With hybrid DFT (HSE06), we obtain for Ca₃MgC₄N₈ (R3̄m) a unit cell volume (hexagonal axes) of 652.9 Å³, a number of atoms in the cell of 48 and a volume per atom of 13.60 Å³. With DFT (r2SCAN), we obtain for Zr₉Ni₁₁ (I4/m) a cell volume of 634.8 Å³ and a number of formula units Z of 2. Calculations on Ga₄Bi₃Sb (P4̄3m) with DFT (PBEsol) yield a conventional cell volume of 247.1 Å³ and a number of formula units Z of 1. Calculations on MnCo₂Al₅ (I4/mmm) with DFT (PBEsol) yield a conventional cell volume of 203.5 Å³, a number of formula units Z of 2 and a volume per atom of 12.72 Å³. Calculations on Ba₄BiAsO₈ (Cmmm) with SevenNet-0+D3(BJ) (machine-learned potential) yield a unit cell volume of 476.1 Å³, a number of formula units Z of 2 and a volume per atom of 17.00 Å³. Calculations on Nb₄CuSn₂Si (I4/mcm) with DFT (r2SCAN) yield a cell volume V of 555.8 Å³ and a number of formula units Z of 4. With PBEsol+D3(BJ), we obtain for BaAl2Te4 (P4/nbm) a volume of the unit cell (14 atoms) of 446.7 Å³. With CHGNet 0.3.0 (machine-learned potential), we obtain for PrHg2 (P6/mmm) (remark: not the ground state) a conventional cell volume of 79.43 Å³, a number of atoms in the cell of 3 and a volume per atom of 26.48 Å³. Calculations on ZrSi (Cmcm) with DFT (r2SCAN) yield a unit cell volume (64 atoms) of 1147 Å³. Calculations on BeTiN2 (Pna21) with DFT (r2SCAN) yield a volume of the conventional unit cell of 154.7 Å³, a number of atoms in the cell of 16 and a volume per atom of 9.670 Å³. With DFT (r2SCAN), we obtain for Fe₄AsTe₃ (P4̄3m) a unit cell volume (8 atoms) of 209.0 Å³ and a volume per atom of 26.13 Å³. Calculations on RbAgO (I4/mmm) with DFT (LDA) yield a unit cell volume of 544.7 Å³, a number of atoms in the cell of 24 and a volume per atom of 22.70 Å³. With r2SCAN+U+rVV10, we obtain for KCuCrCl₆ (C2) a conventional cell volume of 453.1 Å³, a number of atoms in the cell of 18 and a volume per atom of 25.17 Å³. With SevenNet-0 (machine-learned potential), we obtain for PSO (I4/mmm) a unit cell volume (12 atoms) of 136.1 Å³. Calculations on Ta₂V (P4/mmm) with HISS yield a cell volume V of 99.20 Å³ and a number of atoms in the cell of 6. Calculations on La8CO4N3 (R-3m) with DFT (r2SCAN) yield a unit cell volume (hexagonal axes, 48 atoms) of 869.8 Å³. With DFT (r2SCAN), we obtain for Pt₅CuAl₄ (P4/mmm) a unit-cell volume (Z = 1) of 141.8 Å³ and a volume per atom of 14.18 Å³. With DFT (r2SCAN), we obtain for Mn₃Pt₂Ni₅ (Pmmm) a volume of the conventional unit cell (10 atoms) of 126.3 Å³. With PET-OMat-S (machine-learned potential), we obtain for Sr₂CaPbTe₄ (P2/m) a unit cell volume (Z = 1) of 289.6 Å³. With DFT (PBEsol), we obtain for wurtzite ZnS (P63mc) a unit cell volume (Z = 2) of 76.68 Å³. Calculations on Nb₅VMo₄ (P4/mmm) with DFT (r2SCAN) yield a conventional cell volume of 165.7 Å³ and a number of atoms in the cell of 10. With DFT (PBEsol), we obtain for TiW₂CrN₄ (P6̄m2) a unit cell volume of 75.61 Å³ and a number of formula units Z of 1. With DFT (PBEsol), we obtain for MgZnGe₂O₆ (Cm) a conventional cell volume (20 atoms) of 216.5 Å³. Calculations on BaIrPb (P4/nmm) with DFT (PBEsol) yield a volume of the unit cell of 170.4 Å³ and a number of formula units Z of 2. With DFT (r2SCAN), we obtain for Li4GdCd4 (I4/mmm) a unit cell volume of 358.6 Å³ and a number of atoms in the cell of 18. With MACE-MPA-0 (machine-learned potential), we obtain for NbPS (Immm) a unit cell volume (12 atoms) of 195.4 Å³. With HSE12s, we obtain for EuHg (Pm3̄m) a cell volume (Z = 1) of 63.13 Å³. With DFT (r2SCAN), we obtain for KAlSeTe (P222₁) a unit cell volume of 518.5 Å³, a number of atoms in the cell of 16 and a volume per atom of 32.41 Å³. With DFT (r2SCAN), we obtain for Ta₂AgCu₃ (P3m1) a unit cell volume of 90.45 Å³ and a number of atoms in the cell of 6. With hybrid DFT (HSE06), we obtain for CaFe₂O₄ (P2₁) a unit cell volume of 397.3 Å³ and a number of formula units Z of 4. With DFT (PBEsol), we obtain for Ca₃Ag₆SnSi₅ (Fmm2) a volume of the conventional unit cell (60 atoms) of 1164 Å³. Calculations on Sc₃Pt₂Mg (P4/mmm) with DFT (PBEsol) yield a conventional cell volume (6 atoms) of 112.7 Å³.